First-principles data

formula  space group  method  result
ordered In$_{0.25}$Ga$_{0.75}$S  P3m1  PBE+D3(BJ)  cell volume 179.8 Å³; number of atoms in the cell 8
Al2In4P2As3Sb  P1  PBE  unit cell volume (12 atoms) 327.2 Å³; volume per atom 27.27 Å³
Cs3Rb3BaI8  R-3m  r2SCAN+rVV10  volume of the unit cell (hexagonal axes, Z = 3) 2500 Å³; volume per atom 55.56 Å³
ZnNiTiMg  F-43m  r2SCAN  unit cell volume 230.6 Å³; number of atoms in the cell 16
C$_{32}$H$_{34}$N$_{2}$O$_{2}$Se$_{2}$  P-1  rVV10  unit-cell volume (Z = 1) 648.4 Å³
FeZr$_{2}$  I4/mcm  r2SCAN  volume of the conventional unit cell 228.1 Å³; number of atoms in the cell 12
Ba3MgIrO6  R-3c  r2SCAN  volume of the unit cell (hexagonal axes, Z = 6) 1015 Å³
ZnMgHgS$_{2}$Se  Pm  MACE-MPA-0+D3(BJ) (machine-learned potential)  unit cell volume 282.6 Å³; number of formula units Z 2
Ga3NO3  R-3m  PBE  unit cell volume (hexagonal axes) 449.5 Å³; number of atoms in the cell 42; volume per atom 10.70 Å³
GeO2  C2/m  r2SCAN  unit cell volume 529.4 Å³; number of atoms in the cell 48
AlGaNP  R3m  PBE  volume of the unit cell (hexagonal axes, Z = 3) 191.3 Å³
NaInH4  Cmcm  PBEsol  unit cell volume 348.4 Å³; number of atoms in the cell 24
AgK$_{2}$RbO$_{2}$  Pnnm  HSE06  conventional cell volume 286.9 Å³; number of formula units Z 2
Sn3SSe5  R3  r2SCAN+rVV10  volume of the unit cell (hexagonal axes, Z = 3) 696.6 Å³
Hg$_{4}$Po$_{3}$Te  Pm-3m  PBEsol  cell volume 229.5 Å³; number of formula units Z 1; volume per atom 28.68 Å³
Ti$_{4}$SnZrHf$_{2}$O$_{16}$  C2  r2SCAN  unit-cell volume 511.2 Å³; number of formula units Z 2
YRhH6  R-3m  HSE06  cell volume (hexagonal axes) 195.5 Å³; number of atoms in the cell 24
Mg5In4Bi  P4/mmm  r2SCAN  cell volume V 237.6 Å³; number of atoms in the cell 10
Nb$_{2}$Mg$_{2}$S$_{7}$  C2/m  WC  cell volume (22 atoms) 530.4 Å³; volume per atom 24.11 Å³
GaB2As3  Cm  r2SCAN  unit cell volume 196.4 Å³; number of formula units Z 2
MoTiN  Fdd2  PBE  cell volume (24 atoms) 292.4 Å³
InNiEr  P-62m  r2SCAN  unit cell volume 174.7 Å³; number of formula units Z 3
LiPt2Al  P21  r2SCAN  cell volume V (Z = 2) 111.5 Å³; volume per atom 13.94 Å³
α-Cr$_{2}$SrO$_{4}$  -  r2SCAN+U  unit-cell volume 352.2 Å³; number of formula units Z 4; volume per atom 12.58 Å³
NiCr$_{2}$O$_{4}$ (nickel chromite)  I4$_{1}$md  r2SCAN  unit cell volume 286.2 Å³; number of atoms in the cell 28
Hg$_{2}$Cu$_{9}$Ge  P4/mmm  WC  cell volume V (12 atoms) 157.5 Å³; volume per atom 13.13 Å³
Na$_{3}$BS$_{3}$ (sodium orthothioborate)  C2/c  r2SCAN  unit-cell volume 573.2 Å³; number of formula units Z 4; volume per atom 20.47 Å³
In$_{2}$S (indium(I) sulfide)  Pn-3m  PET-OMAD-S (machine-learned potential)  cell volume (Z = 2) 220.3 Å³; volume per atom 36.72 Å³
Sn$_{8}$AgCu  C222  MACE-MPA-0 (machine-learned potential)  cell volume 510.5 Å³; number of atoms in the cell 20
ZnGeN$_{2}$ (zinc germanium nitride)  R-3m  PBE  unit cell volume (hexagonal axes, 12 atoms) 118.4 Å³
ZnRa$_{2}$As$_{2}$  Ibam  r2SCAN+rVV10  unit-cell volume (Z = 4) 647.0 Å³
ordered Cs$_{1.5}$Rb$_{0.5}$AuP  Pm  HSE06  unit cell volume (8 atoms) 279.1 Å³